DFT results

When K2PdS2 (#36) is calculated with DFT-PBEsol, the volume of the unit cell (Z = 4) is 485.9 Å³ and the volume per atom is 24.29 Å³.

We ran DFT-r2SCAN on MoCu3 (Pbcm) and found that its volume of the conventional unit cell is 1011 Å³ and its number of formula units Z is 20.